Q: What does PBE give for AlB2-type NbB2 (P6/mmm)?
A: The unit cell volume is 28.12 Å³ and the number of formula units Z is 1.